Formula  Symmetry  System  observed  Theory  Remark  Result
EuPtCd  Pnma  -  -  r²SCAN  -  heat of formation -0.8 eV/atom
CaGaO(BO3)  Ccc2  (110)-oriented surface, terminated by Ca over O and B, from the bulk band edges  -  HSE  -  surface IP 6.8 eV
Ag4MnGe2S7  Cc  at 300 K  -  r²SCAN  -  phonon frequency below which 50% of the heat is carried for a grain size of 100 nm 24 cm⁻¹; phonon frequency below which 90% of the heat is carried for a grain size of 100 nm 119 cm⁻¹
La5Ir3In2  I213  -  -  r²SCAN  -  Fermi-level DOS projected onto La 5d orbitals (per eV per La atom) 1.13; Fermi-level DOS projected onto La 4f orbitals (per eV per La atom) 0.14; Fermi-level DOS projected onto Ir 5d orbitals (per eV per Ir atom) 0.44; Fermi-level DOS projected onto In 5s orbitals (per eV per In atom) 0.042; Fermi-level DOS projected onto In 5p orbitals (per eV per In atom) 0.89
PbFCl-type NdSF  -  -  -  r2SCAN + SOC  -  relaxation-time-normalized electrical conductivity of the undoped crystal parallel to the a axis at 900 K 0.00045 ×10¹⁸ per Ω m s; c-axis electrical conductivity per relaxation time σ/τ of the undoped material at 900 K 0.00014 ×10¹⁸ per Ω m s
Zr2Ni2Ga  P4/mbm  -  -  r²SCAN  -  Zr 4d PDOS per atom integrated over occupied states 3.1; DOS-weighted average of E − E_F over occupied Zr 4d states -2.42 eV; Ni 3d PDOS per atom integrated over occupied states 8.8; DOS-weighted average of E − E_F over occupied Ni 3d states -2.32 eV; Ga 4s PDOS per atom integrated over occupied states 1.2; DOS-weighted average of E − E_F over occupied Ga 4s states -6.79 eV
MgZnSe2  R3m  point defect Se_Zn, under the most favorable growth conditions for the defect  -  r2SCAN+rVV10 with HSE06 band edges  -  formation energy at the VBM for charge state +2 0.70 eV; formation energy at the VBM for charge state +1 0.98 eV; formation energy at the VBM for charge state 0 1.79 eV; formation energy at the VBM for charge state -1 3.69 eV; formation energy at the VBM for charge state -2 5.86 eV
Ge2SbSe3  P21/m  -  -  r2SCAN+rVV10  -  average on-site harmonic force constant for germanium 99 N/m; average on-site harmonic force constant for antimony 106 N/m; average on-site harmonic force constant for selenium 99 N/m
Mn3C2  Cmcm  -  -  r²SCAN  -  net magnetization 1.4 μB/atom
Sr2MgReO6  C2/m  -  Sr2MgReO6 (double perovskite, I4/m): Curie-Weiss temperature -426 K  r²SCAN  -  Curie temperature T_C 277 K; molecular-field ordering temperature 365 K; Curie–Weiss θ 365 K; bandwidth of the spin-wave dispersion 269 meV
BiMnVO5  P-1  -  -  r2SCAN+U  -  volume 14 A^3/atom
BaIn2(P2O7)2  C2/c  at 300 K  -  r²SCAN  -  median mean free path of heat-carrying phonons 7.1 nm; v_median of heat-carrying phonons 2.3 km s⁻¹; median heat-carrier lifetime 2.9 ps
SiS2  Pna21  -  -  r2SCAN+D3(BJ)  -  min. optical phonon freq. at Γ (imag. as negative) 99.30 cm⁻¹; isotropic average of the lattice thermal conductivity tensor at 300 K 8.058 W/m·K; mean phonon thermal conductivity κ_ph at 300 K, excluding phonon-isotope scattering 8.156 W/m·K
Cs5AuPoO2  P4/mmm  -  -  r2SCAN+rVV10  -  calculated bandgap energy 1.1 eV
Li3TaO4  P2/c  -  -  r²SCAN  -  bulk-to-shear modulus ratio 1.65; speed of sound (longitudinal) 5.56 km s⁻¹; transverse elastic wave velocity v_t 3.22 km s⁻¹; average acoustic velocity 3.58 km s⁻¹; characteristic Debye temperature Θ 506 K; minimum lattice thermal conductivity κ_min 1.5 W/m·K
Ti4MoTe4  I4/m  -  -  r²SCAN  -  heat of formation -0.7 eV/atom
monoclinic HfO2  P21/c  (110) surface, 3.6 Å film  bulk HfO2 (monoclinic, P21/c): band gap 5.7 eV  r2SCAN+D3(BJ)  -  calculated bandgap energy 4.5 eV
AgInSnSe4  I-4  -  AgInSnSe4 (tetragonal): band gap 0.94 eV  HSE  -  calculated bandgap energy 1.6 eV
CoNi4  R-3m  -  -  r²SCAN  -  linear thermal expansion coefficient α_a at 300 K 11.8 ppm/°C; α_b (300 K) 11.8 ppm/°C; c-axis CTE at 300 K 10.5 ppm/°C
CdCl2-type NiO2  -  (0001)-oriented surface, terminated by O over Ni  -  r2SCAN+U+rVV10  -  γ_surf 0.2 J m⁻²
Li2W2O7  P-1  -  -  r²SCAN  -  rms vibrational amplitude of O in the a direction at 298 K 0.100 angstrom; rms displacement u_rms of O along [010] at T = 298 K 0.099 angstrom; rms vibrational amplitude of oxygen in the c direction at 298 K 0.111 angstrom
orthorhombic La2TiO5  -  point defect O_i, under the most favorable growth conditions for the defect  -  r2SCAN with HSE06 band edges  further charges may be stable  formation energy at the VBM for charge state 0 1.65 eV; formation energy at the VBM for charge state -1 3.79 eV; formation energy at the VBM for charge state -2 5.54 eV
Sc3Co7Al2  R-3m  -  -  r²SCAN  -  volume 14 A^3/atom
Cu2.25Ag0.75AsS4  Pmn21  random mixed crystal  -  r²SCAN  -  volume 19 A^3/atom